Computed values

With r2SCAN, we obtain for RbK3(SeS)(CO3) in P3m1 a magnetic moment of 0.00 μB per formula unit.
With r²SCAN+rVV10, we obtain for C$_{8}$H$_{9}$CuF$_{8}$N$_{4}$Sb in P4/nmm a magnetic moment of 0.00 μB per formula unit.